Simulation summary

[SevenNet-0 (machine-learned potential)] CaPbTi2O6 (space group Pmm2): cell volume V (Z = 1) = 137.3 Å³
[rev-vdW-DF2] hexagonal HgO: cell volume V (6 atoms) = 99.85 Å³